Simulation summary

Formula, Symmetry, Theory, Result
trigonal LuGaI, P3̄m1, r2SCAN+rVV10, unit-cell volume (6 atoms) 163.4 Å³; volume per atom 27.24 Å³
monoclinic Pd₂Se₂TeS, P2₁, PET-OMAD-S (machine-learned potential), unit-cell volume (12 atoms) 273.8 Å³
BeZn3S4, P3m1, GGA-PBEsol, unit-cell volume 143.9 Å³; number of formula units Z 1; volume per atom 17.99 Å³
cubic Sr₂OsH₆, Fm3̄m, r2SCAN+SOC, unit-cell volume (36 atoms) 441.8 Å³
tetragonal MoRu₃Ge₂, P4/mmm, SG4, unit-cell volume (Z = 1) 82.34 Å³
LaCuTe2, P3m1, r2SCAN+rVV10, unit-cell volume (Z = 1) 121.3 Å³
monoclinic SiGeO₄, P2₁, GGA-PBEsol, unit-cell volume 186.9 Å³; number of atoms in the cell 12; volume per atom 15.57 Å³
monoclinic CuTi₂Si₂, C2/m, r²SCAN, unit-cell volume (20 atoms) 283.6 Å³